DFT results

r2SCAN predicts that the holmium nickel germanide Ho2NiGe6 (Amm2) has a highest phonon energy of 39 meV. PBEsol+SOC gives A15 Ta3Sn a highest phonon energy of 25 meV. r2SCAN gives iridium monoboride (Cmcm) a highest phonon energy of 88 meV. r2SCAN predicts that the strontium nickel silicide SrNi2Si (Pmmn) has a highest phonon energy of 49 meV. r2SCAN predicts that MgAl2 intermetallic (I4_1/amd) has a highest phonon energy of 40 meV. PBEsol+SOC gives PtSbS (P2_13) a highest phonon energy of 35 meV. PBEsol+SOC predicts that copper germanium telluride (Imm2) has a highest phonon energy of 28 meV. r2SCAN gives Sc2Rh3In (P-3m1) a highest phonon energy of 38 meV.